Computed values

| Compound | Space group | System | Functional | Remark | Result |
|---|---|---|---|---|---|
| In2Al3PAs4 | I-4m2 | P = 2 GPa | PBEsol | doubtful | mean electronic relative permittivity 10.64; long-wavelength refractive index (mean over directions) 3.263 |
| K2CdSn | Cmcm | at a temperature of 300 K | r2SCAN | - | lattice thermal conductivity (a) 0.64 W/(m K); lattice thermal conductivity (b) 0.72 W/(m K); lattice thermal conductivity (c) 0.94 W/(m K) |